- RbZn(HSeO3)2Br [P2/c], holes in the valence band: r2SCAN with spin–orbit coupling maximum S²σ/τ at room temperature 8.0 ×10¹⁰ W/(m K² s), maximum S²σ/τ at 600 K 9.5 ×10¹⁰ W/(m K² s), maximum S²σ/τ at 900 K 9.0 ×10¹⁰ W/(m K² s)
- B2P2N2Br4Cl6 [Cmce]: r²SCAN r2SCAN band gap without spin-orbit coupling 3.57 eV
- Ba3Ca2Si2N6 [C2/c], V_Ca defect: r2SCAN with HSE06 band edges zero-phonon line energy E_ZPL for capture of an electron by the defect with charge -1 1.70 eV, relaxation energy for electron capture in charge state -1 0.38 eV, average vibrational quantum for electron capture by a centre of charge -1 62 meV, lower bound on the Huang–Rhys factor S for electron capture in charge state -1 6.2, classical NMP barrier (e⁻ capture, initial charge state -1) 1.13 eV, PL peak position for radiative electron capture by the -1 charge state 1.32 eV
- Mg2SiSe4 [Pnma], N on Se's site, site 4c at 0.07 0.25 0.74: r2SCAN with HSE06 band edges (remark: further charges may be stable) zero-phonon line energy E_ZPL for capture of an electron by the defect with charge 0 2.47 eV, relaxation energy for electron capture in charge state 0 0.58 eV, average vibrational quantum for electron capture by a centre of charge 0 31 meV, lower bound on the Huang–Rhys factor S for electron capture in charge state 0 18.9, classical NMP barrier (e⁻ capture, initial charge state 0) 1.54 eV, PL peak position for radiative electron capture by the 0 charge state 1.89 eV